Compound, Space group, Case, Method, Result
Ca₂RuCu₃Ga₄, "P-4m2, No. 115", 99Ru Mössbauer effect, r2SCAN, isomer shift against Ru metal (Ru) -0.40 mm/s; quadrupole coupling (Ru) 0.00 mm/s; field gradient Vzz (Ru) -0.008 ×10²¹ V/m²; field gradient's asymmetry (Ru) 0.00
Ba₂RhRuO₆, "C2/m, No. 12", 99Ru Mössbauer effect, r2SCAN, isomer shift against Ru metal (Ru) -0.17 mm/s; quadrupole coupling (Ru) 0.03 mm/s
RuO(PO₄), "C2/c, No. 15", 99Ru Mössbauer effect, r2SCAN, isomer shift against Ru metal (Ru) 0.00 mm/s; quadrupole coupling (Ru) -1.03 mm/s; field gradient Vzz (Ru) -13.3 ×10²¹ V/m²; field gradient's asymmetry (Ru) 0.07
NiRuSbO₆, "P-31c, No. 163", 99Ru Mössbauer effect, r2SCAN, isomer shift against Ru metal (Ru) 0.04 mm/s; quadrupole coupling (Ru) 0.16 mm/s; field gradient Vzz (Ru) 2.11 ×10²¹ V/m²; field gradient's asymmetry (Ru) 0.21
Ba₃MnRu₂O₉, "P-3m1, No. 164", 99Ru Mössbauer effect, r2SCAN, isomer shift against Ru metal (Ru) -0.03 mm/s; quadrupole coupling (Ru) -0.04 mm/s; field gradient Vzz (Ru) -0.52 ×10²¹ V/m²; field gradient's asymmetry (Ru) 0.00
Ca₃RuGa₃Ge₂, "P-62m, No. 189", 99Ru Mössbauer effect, r2SCAN, isomer shift against Ru metal (Ru) -0.35 mm/s; quadrupole coupling (Ru) -0.90 mm/s; field gradient Vzz (Ru) -11.6 ×10²¹ V/m²; field gradient's asymmetry (Ru) 0.00
ScZrCoRu, "P4mm, No. 99", 99Ru Mössbauer effect, r2SCAN, isomer shift against Ru metal (Ru) -0.02 mm/s; quadrupole coupling (Ru) 0.13 mm/s; field gradient Vzz (Ru) 1.69 ×10²¹ V/m²; field gradient's asymmetry (Ru) 0.00
Ru₂SnGe, "P4/mmm, No. 123", 99Ru Mössbauer effect, r2SCAN, isomer shift against Ru metal (Ru) -0.71 mm/s; quadrupole coupling (Ru) 0.06 mm/s; field gradient Vzz (Ru) 0.74 ×10²¹ V/m²; field gradient's asymmetry (Ru) 0.00
RuSb₂Te, "Immm, No. 71", 99Ru Mössbauer effect, r2SCAN+rVV10, isomer shift against Ru metal (Ru) -0.50 mm/s; quadrupole coupling (Ru) 0.66 mm/s; field gradient Vzz (Ru) 8.52 ×10²¹ V/m²; field gradient's asymmetry (Ru) 0.32
RuPtGa₂, "P4/mmm, No. 123", 99Ru Mössbauer effect, r2SCAN, isomer shift against Ru metal (Ru) -0.65 mm/s; quadrupole coupling (Ru) 0.13 mm/s; field gradient Vzz (Ru) 1.65 ×10²¹ V/m²; field gradient's asymmetry (Ru) 0.00
ZrFeRu₂C, "P4/mmm, No. 123", 99Ru Mössbauer effect, r2SCAN, isomer shift against Ru metal (Ru) -0.22 mm/s; quadrupole coupling (Ru) -0.43 mm/s; field gradient Vzz (Ru) -5.56 ×10²¹ V/m²; field gradient's asymmetry (Ru) 0.40
TaNbVRu, "P4mm, No. 99", 99Ru Mössbauer effect, r2SCAN, isomer shift against Ru metal (Ru) 0.02 mm/s; quadrupole coupling (Ru) -0.33 mm/s; field gradient Vzz (Ru) -4.26 ×10²¹ V/m²; field gradient's asymmetry (Ru) 0.00
BaMgRu₂Ge₂, "P4mm, No. 99", 99Ru Mössbauer effect, r2SCAN, isomer shift against Ru metal (Ru) -0.52 mm/s; quadrupole coupling (Ru) 0.42 mm/s; field gradient Vzz (Ru) 5.36 ×10²¹ V/m²; field gradient's asymmetry (Ru) 0.12
filled skutterudite CaRu₄As₁₂, -, 99Ru Mössbauer effect, r2SCAN, isomer shift against Ru metal (Ru) -0.38 mm/s; quadrupole coupling (Ru) 0.62 mm/s; field gradient Vzz (Ru) 8.06 ×10²¹ V/m²; field gradient's asymmetry (Ru) 0.00
MnRuRh₆, "P4/mmm, No. 123", 99Ru Mössbauer effect, r2SCAN, isomer shift against Ru metal (Ru) -0.05 mm/s; quadrupole coupling (Ru) 0.09 mm/s; field gradient Vzz (Ru) 1.19 ×10²¹ V/m²; field gradient's asymmetry (Ru) 0.47
EuRu(PO₄)₂, "C2/m, No. 12", 99Ru Mössbauer effect, r2SCAN, isomer shift against Ru metal (Ru) -0.50 mm/s; quadrupole coupling (Ru) -1.06 mm/s; field gradient Vzz (Ru) -13.6 ×10²¹ V/m²; field gradient's asymmetry (Ru) 0.07